Calculated properties

Sn4Zn2S3Se3 in P3m1 | DFT-r2SCAN | unit cell volume 372.5 Å³ | number of formula units Z 1
La4Y2O9 in P-3m1 | MACE-MPA-0 (machine-learned potential) | conventional cell volume 234.7 Å³ | number of formula units Z 1 | volume per atom 15.64 Å³
Sn2HfGeSi2N8 in Cm | SevenNet-0+D3(BJ) (machine-learned potential) | unit cell volume 309.4 Å³ | number of atoms in the cell 28 | volume per atom 11.05 Å³
Ba3Ti2O3S4 in P6_3 | DFT-PBEsol | cell volume (Z = 2) 529.0 Å³
moschelite (HgI) in I4/mmm | rev-vdW-DF2 | unit cell volume (8 atoms) 285.0 Å³ | volume per atom 35.63 Å³
TlAuS in Cmcm | r²SCAN+rVV10 | cell volume V (12 atoms) 312.4 Å³
MnCoAs in P-62m | r²SCAN+rVV10 | unit-cell volume (Z = 3) 116.8 Å³
Na2TaNbO6 in P4/m | DFT-PBE | unit-cell volume (10 atoms) 122.1 Å³
PdCu4Ag in Cmmm | DFT-r2SCAN | unit cell volume 156.1 Å³ | number of formula units Z 2 | volume per atom 13.01 Å³
W24N47Cl in P1 | DFT-r2SCAN | unit cell volume 1464 Å³ | number of formula units Z 1
Cs2AuI7 in I4/mmm | r²SCAN+rVV10 | conventional cell volume 918.4 Å³ | number of atoms in the cell 20
Mg6GaAl in P4/mmm | DFT-HSE06 | unit-cell volume (8 atoms) 165.2 Å³ | volume per atom 20.65 Å³